Computed values

crystal  symmetry  theory  remark  net magnetic moment [μB/formula unit]
tetragonal Dy4SiSe3  I4/mmm, tetragonal  HLE17  another spin order may be lower  17.79